We ran optB86b-vdW on RuNiSi4 (R-3m, #166) and found that its unit-cell volume (hexagonal axes) is 255.6 Å³ and its number of formula units Z is 3.
We ran r2SCAN+U+rVV10 on Na2TlVCl6 (P1, #1) and found that its unit-cell volume (Z = 1) is 254.2 Å³.
We ran DFT-PBEsol on SnGe (P4/nmm, #129) and found that its unit-cell volume is 89.36 Å³ and its number of formula units Z is 2.
When antifluorite Na2S (Fm-3m) is calculated with DFT-r2SCAN, the unit-cell volume is 275.4 Å³, the number of atoms in the cell is 12 and the volume per atom is 22.95 Å³.
We ran r2SCAN+rVV10 on I-phase copper(I) tetrathiomolybdate and found that its unit-cell volume is 290.5 Å³ and its number of atoms in the cell is 14.
We ran DFT-r2SCAN on Na3Ce2HfS6 (C2/m, #12) and found that its unit-cell volume is 552.0 Å³ and its number of formula units Z is 2.
When Al2PN (R-3m, #166) is calculated with DFT-r2SCAN, the unit-cell volume (hexagonal axes, Z = 6) is 376.6 Å³ and the volume per atom is 15.69 Å³.
When TaPd3 (Pm-3m) is calculated with rev-vdW-DF2, the unit-cell volume (4 atoms) is 61.61 Å³.